First-principles data

| compound | symmetry | theory | result |
|---|---|---|---|
| zinc-blende BeSe | F-43m | PBEsol | unit cell volume (8 atoms) 135.4 Å³ |
| LaOs4Sb12 | Im-3 | PET-MAD-S 1.6 (machine-learned potential) | unit cell volume (34 atoms) 820.3 Å³; volume per atom 24.13 Å³ |
| CaYAuAg | F-43m, no. 216 | LDA | volume of the unit cell 349.1 Å³; number of atoms in the cell 16 |
| Ca2Rh4SnGe3 | P-4m2, no. 115 | r²SCAN | volume of the conventional unit cell 185.8 Å³; number of formula units Z 1 |